Calculated properties

Compound; Symmetry; Functional; Remark; Result
FeCu4Al5; C2/m; GGA-PBEsol; -; volume of the unit cell (Z = 2) 268.0 Å³
ZnBe2Te3; Cmc21; HSE; -; "cell volume V (24 atoms) 584.4 Å³; volume per atom 24.35 Å³"
Zr2Ag4Zn3; Fmmm; SevenNet-l3i5 (machine-learned potential); -; "unit cell volume 635.8 Å³; number of formula units Z 4; volume per atom 17.66 Å³"
szomolnokite (FeSO4·H2O); C2/c; vdW-DF3-opt2; -; cell volume (36 atoms) 361.4 Å³
Zr7Co2Au2; Imm2; r²SCAN; -; "unit-cell volume 442.2 Å³; number of atoms in the cell 22; volume per atom 20.10 Å³"
Li(AsF5)15(BF4); P3m1; rev-vdW-DF2; -; "volume of the conventional unit cell (Z = 1) 1447 Å³; volume per atom 15.07 Å³"
GaSn2; Fm-3m; CHGNet 0.3.0 (machine-learned potential); -; "conventional cell volume 329.9 Å³; number of formula units Z 4"
CGe2Si7; R3m; GGA-PBEsol; -; "unit-cell volume (hexagonal axes) 557.1 Å³; number of atoms in the cell 30; volume per atom 18.57 Å³"
L10 iron platinum; -; rSCAN; -; "cell volume V 27.77 Å³; number of formula units Z 1"
ScAu5; F-43m; HSEsol; -; volume of the unit cell (Z = 4) 437.9 Å³
MoMn3Se4; P-43m; r²SCAN; doubtful; "cell volume 195.7 Å³; number of atoms in the cell 8"
MnFePdNi; P4mm; SevenNet-0 (machine-learned potential); -; "volume of the unit cell (Z = 1) 52.16 Å³; volume per atom 13.04 Å³"